Simulation summary

Crystal & Theory & Result \\
\hline
P41212 Ti5Si4(001) on P42/mnm MgF2(100), fit 2 & r2SCAN+rVV10 & shortest distance across 1.94 Å; interface dipole -0.812 eV \\
Fm-3m BaO(100) with an I4$_1$/amd Sn(100) overlayer & r2SCAN+rVV10 & shortest distance across 2.05 Å; interface dipole 1.74 eV \\
P4/nmm PrSF(001) with a Pm-3m MgAu(111) overlayer & r2SCAN+rVV10 & shortest distance across 2.43 Å; interface dipole -0.960 eV \\
P2$_1$ HfZrO$_4$(001) [ferroelectric hafnia (100)] with a Pm-3m NdZn(100) overlayer & r2SCAN+rVV10 & shortest distance across 2.36 Å; interface dipole -0.97 eV \\
P-3m1 TiTe2(0001) on R-3 ScCl3(0001) & r2SCAN+rVV10 & shortest distance across 3.85 Å; interface dipole 0.0896 eV \\
Pn-3m Cu$_2$O(110) with a P-4m2 InGaAs$_2$(100) [zincblende (110)] overlayer & r2SCAN+rVV10 & shortest distance across 2.27 Å \\
Fm-3m CaTe(100) on Fd-3m Si(111) & r2SCAN+rVV10 & shortest distance across 2.70 Å \\
Cc Cu$_2$SnS$_3$(010) with a Pm-3m ZrRh$_3$(110) overlayer & r2SCAN+rVV10 & shortest distance across 2.24 Å; interface dipole -0.51 eV \\
P6$_3$/m Si$_3$N$_4$(10-10) with a Pm-3m LaPd$_3$(111) overlayer & r2SCAN+rVV10 & shortest distance across 2.29 Å; interface dipole -1.70 eV \\
P-3m1 Ge$_2$As$_2$Te$_5$(0001) with a Fm-3m Au(110) overlayer & r2SCAN+rVV10 & shortest distance across 2.68 Å; interface dipole 0.751 eV \\
Fm-3m ScB$_{12}$(100) with a Fm-3m Ag(100) overlayer, lattice match 2 & r2SCAN+rVV10 & shortest distance across 2.26 Å \\
P-4m2 Ga$_2$AsP(001) [zincblende (100)] with a Fm-3m Cu(100) overlayer & r2SCAN+rVV10 & shortest distance across 2.35 Å; interface dipole 0.133 eV \\
R-3m Bi$_2$Se$_3$(0001) with a P2$_1$/c MoO$_2$(010) overlayer & r2SCAN+rVV10 & shortest distance across 3.03 Å; interface dipole 0.422 eV \\
P3$_2$21 SiO$_2$(10-10) with a P-3m1 Pr$_2$O$_3$(01-11) overlayer & r2SCAN+rVV10 & shortest distance across 1.59 Å \\
Fd-3m C(110) on Cmcm MgTi2O5(001) & r2SCAN+rVV10 & shortest distance across 1.41 Å \\
Pmn2$_1$ AgCd$_2$GaS$_4$(100) with a P4/nmm Ta$_2$Se(001) overlayer & r2SCAN+rVV10 & shortest distance across 3.49 Å; interface dipole -0.54 eV \\